film of cubic ZnTe(110) on tetragonal InGaSb$_{2}$(100) [zincblende (110)], lattice match 3 / r2SCAN+rVV10 / work of separation (WoS) 0.47 J m-2 / shortest cross-interface distance d$_{min}$ 2.41 Å / interface dipole 0.01 eV
B$_{6}$RhY$_{2}$ (Pbam) / DFT-r2SCAN / perceptual lightness L* 72 / CIE 1976 a* coordinate -1 / CIE b* 0.00 / CIELAB chroma 1
As$_{2}$Au$_{2}$CaSr (P$\bar{3}$m1) / DFT-r2SCAN / principal EFG component V$_{zz}$ at the Sr site -0.32 ×10²¹ V/m² / η$_{Q}$(Sr) 0.00 / magnitude of the Sr quadrupole coupling constant 2.35 MHz / position of the highest-frequency peak in the strontium NQR spectrum 0.391 MHz / principal EFG component V$_{zz}$ at the Ca site 0.11 ×10²¹ V/m² / η$_{Q}$(Ca) 0.00
Ag$_{2}$Ba$_{2}$PSb (P$\bar{6}$m2) / r2SCAN+rVV10 / r.m.s. amplitude of thermal vibration of P along the c-axis at T = 298 K 0.124 Å / rms displacement of P perpendicular to c at 298 K 0.092 Å
Mg$_{3}$SSe$_{2}$ (Cc), iron incorporated on the magnesium sublattice, site 4a at 0.0 0.24 0.51, in the growth that favours it most / r2SCAN+rVV10 with HSE06 band edges / charge-state +1 formation energy (E$_{F}$ at the VB maximum) -1.06 eV / charge-state 0 formation energy (E$_{F}$ at the VB maximum) 0.44 eV / charge-state -1 formation energy (E$_{F}$ at the VB maximum) 4.06 eV
Lu2C2N4O (C2/c) / DFT-r2SCAN / V/N 11 A^3/atom
NpPuRb$_{2}$S$_{4}$ (P2/m) / r2SCAN+rVV10 / effective mass of electrons 8.40 mₑ
Li$_{2}$O$_{5}$Si$_{2}$ (Ccc2) / DFT-r2SCAN / bulk modulus B 82 GPa
AlCu$_{2}$Hf$_{2}$InPt$_{2}$ (P$\bar{4}$m2) / DFT-r2SCAN / theoretical energy gap 0.0 eV
Ta2Ni3Si (P63/mmc) / DFT-r2SCAN / DOS(E$_{F}$) 0.58 per eV per atom
PbCd3S3Te (R3m) / DFT-HSE06 / theoretical direct band gap 1.754 eV
Sr12Ga6Al (Im-3) / DFT-r2SCAN / interstitial electron count per f.u. 1.39